rubidium astatide (RbAt) (Pm-3m) / r2SCAN+rVV10 / magnetic moment 0.00 μB per formula unit
Ni2Te4Br (R-3m) / r2SCAN+rVV10 / total spin moment 0.00 μB per formula unit
Be4PtPd (P4/mmm) / DFT-r2SCAN / total magnetic moment 0.00 μB per formula unit
Fe2VNb (P4/mmm) / DFT-PBEsol / net magnetic moment 0.34 μB/formula unit
Na5PI2 (R-3m) / DFT-r2SCAN / magnetic moment 0.00 μB per formula unit
Au2MnF6 (P42/mnm) / PBE+U (remark: another spin order may be lower) / magnetic moment per formula unit 3.00 μB
Co6WTi (Cmmm) / DFT-r2SCAN / total magnetic moment 3.70 μB per formula unit
CuSbS3 (P21/c) / r2SCAN+rVV10 / magnetic moment 0.00 μB/formula unit
BiTlBrCl5 (C2/m) / vdW-DF3-opt2 / total magnetic moment per formula unit 0.00 μB
VScO3 (R-3) / DFT-r2SCAN (remark: other calculations of this phase find no net moment) / magnetic moment 2.0 μB/formula unit
TlCuO (Cmcm) / DFT-r2SCAN / total spin moment per formula unit 0.00 μB
magnetite (Fe3O4) (Fd-3m) / DFT-PBE (remark: not the ground state) / total magnetic moment per formula unit 13.53 μB